Calculated properties

## NbSeBr3 in #13
r²SCAN+rVV10 results
elastic constant (C46): -1.1 GPa

## C18H16O4S2 in #2
r²SCAN+rVV10 results
elastic constant (C11): 23.6 GPa
elastic constant (C12): 7.0 GPa
elastic constant (C13): 16.8 GPa
elastic constant (C22): 26.3 GPa
elastic constant (C23): 8.5 GPa
elastic constant (C33): 18.4 GPa

## SrCaNi2In4 in Amm2
r2SCAN results
elastic constant (C44): 31.8 GPa
elastic constant (C55): 30.2 GPa
elastic constant (C66): 54.6 GPa

## Ca5Sr in #59
r2SCAN results
elastic constant (C44): 3.8 GPa
elastic constant (C55): 16.7 GPa
elastic constant (C66): 15.6 GPa